* Ho(OH)2Cl (P21/m), at 300 K: r2SCAN+rVV10 κ-weighted median phonon group velocity for transport along the most conductive direction 1.9 km/s, median lifetime of heat-carrying phonons along the direction of highest thermal conductivity 6.9 ps
* trigonal lithium barium phosphate (P31c), temp. 300 K: r²SCAN median heat-carrier speed 2.2 km/s
* tetragonal MgAs<sub>2</sub>O<sub>4</sub> (P4<sub>2</sub>/mbc), temp. 600 K: r²SCAN κ-weighted median phonon group velocity for transport along the most conductive direction 2.6 km/s, median lifetime of heat-carrying phonons along the direction of highest thermal conductivity 5.4 ps
* orthorhombic MoWO<sub>4</sub> (Cmmm), temp. 300 K: r2SCAN+U κ-weighted median phonon group velocity for transport along the most conductive direction 3.3 km/s, median lifetime of heat-carrying phonons along the direction of highest thermal conductivity 16 ps
* monoclinic RuTe<sub>2</sub>O<sub>6</sub> (P2<sub>1</sub>/c), temp. 300 K: r²SCAN v<sub>median</sub> of heat carriers along the axis of smallest κ 1.3 km/s, median relaxation time τ of the heat carriers in the most thermally resistive direction 20 ps
* monoclinic Co<sub>3</sub>YO<sub>6</sub> (C2/m), temp. 300 K: r2SCAN+U v<sub>median</sub> of heat carriers along the axis of smallest κ 2.8 km/s, median relaxation time τ of the heat carriers in the most thermally resistive direction 20 ps
* orthorhombic HfMnSr<sub>2</sub>Se<sub>5</sub> (Cmc2<sub>1</sub>), temp. 300 K: r2SCAN+rVV10 v<sub>median</sub> of heat carriers along the axis of smallest κ 1.1 km/s, median relaxation time τ of the heat carriers in the most thermally resistive direction 12 ps
* rhombohedral Mn<sub>3</sub>PS<sub>8</sub> (R-3m), temp. 300 K: r2SCAN+rVV10 κ-weighted median phonon group velocity for transport along the most conductive direction 3.1 km/s, median lifetime of heat-carrying phonons along the direction of highest thermal conductivity 19 ps
* rhombohedral PtP<sub>2</sub>S<sub>6</sub> (R3), temp. 300 K: r2SCAN+rVV10 κ-weighted median phonon group velocity for transport along the most conductive direction 2.7 km/s, median lifetime of heat-carrying phonons along the direction of highest thermal conductivity 35 ps
* monoclinic CuBiO<sub>2</sub> (P2<sub>1</sub>/m), temp. 300 K: r2SCAN+rVV10 v<sub>median</sub> of heat carriers along the axis of smallest κ 1.2 km/s, median relaxation time τ of the heat carriers in the most thermally resistive direction 29 ps
* CaYbH2Cl2 (P4mm), at 600 K: r²SCAN v<sub>median</sub> of heat carriers along the axis of smallest κ 1.4 km/s, median relaxation time τ of the heat carriers in the most thermally resistive direction 4.2 ps
* KLuS2 (R-3m), at 300 K: r²SCAN v<sub>median</sub> of heat carriers along the axis of smallest κ 1.7 km/s, median relaxation time τ of the heat carriers in the most thermally resistive direction 31 ps